DFT results

[r2SCAN+U] CrMgP2O7 (C2, monoclinic): volume of the conventional unit cell (Z = 2) = 242.0 Å³
[DFT-PBE] Al8Ni4Tm (I4/mmm, tetragonal): volume of the conventional unit cell = 372.6 Å³, number of atoms in the cell = 26
[SevenNet-l3i5+D3(BJ) (machine-learned potential)] cadmium(II) sulfide (R3m, rhombohedral): volume of the conventional unit cell (hexagonal axes) = 909.2 Å³, number of atoms in the cell = 36
[r2SCAN+U] MgV2O5 (Cmcm): volume of the conventional unit cell = 404.2 Å³, number of atoms in the cell = 32, volume per atom = 12.63 Å³
[DFT-PBE] palladium diselenide (Pa-3, cubic): volume of the conventional unit cell = 246.3 Å³, number of formula units Z = 4
[DFT-PBEsol] TaNbO4 (Cmmm): volume of the conventional unit cell = 139.8 Å³, number of formula units Z = 2
[DFT-r2SCAN] Os2Pa (Fd-3m, cubic): volume of the conventional unit cell = 430.8 Å³, number of atoms in the cell = 24
[r2SCAN+rVV10] Ba4PoSeI2 (P2/m, monoclinic): volume of the conventional unit cell = 329.3 Å³, number of formula units Z = 1, volume per atom = 41.16 Å³